First-principles data

compound & space group & method & result \\
\hline
rhombohedral Ca2BeN5 & R-3m & PBE & cell volume (hexagonal axes) 387.4 Å³; number of formula units Z 3 \\
orthorhombic Al9WTi2 & Fmmm & LDA & cell volume 711.2 Å³; number of atoms in the cell 48; volume per atom 14.82 Å³ \\
monoclinic BiScS3 & P21/m & PBEsol & cell volume 248.2 Å³; number of atoms in the cell 10 \\
orthorhombic ordered MgIn0.5Ga2.5 & Pbam & r²SCAN & cell volume 303.0 Å³; number of atoms in the cell 16; volume per atom 18.94 Å³ \\
orthorhombic Ba2OI2 & Ibam & r²SCAN & cell volume (Z = 4) 730.2 Å³ \\
CdZn2SSe2 & Cm & PBEsol & cell volume 275.5 Å³; number of formula units Z 2; volume per atom 22.96 Å³ \\
L12 Rh3Nb & - & r²SCAN & cell volume 57.92 Å³; number of atoms in the cell 4 \\
rhombohedral Mg2Zn2SeTe3 & R3m & r²SCAN & cell volume (hexagonal axes, 24 atoms) 703.3 Å³ \\
HfTiGe2O8 & Cm & r²SCAN & cell volume (24 atoms) 277.4 Å³; volume per atom 11.56 Å³ \\
trigonal InGa2As2Bi & P3m1 & LDA & cell volume 160.2 Å³; number of formula units Z 1 \\
tetragonal OsSc2Zn3 & P4/mmm & r²SCAN+SOC & cell volume 99.12 Å³; number of atoms in the cell 6 \\
tetragonal MgAg2GeS4 & I-4 & PBEsol & cell volume (16 atoms) 349.1 Å³; volume per atom 21.82 Å³ \\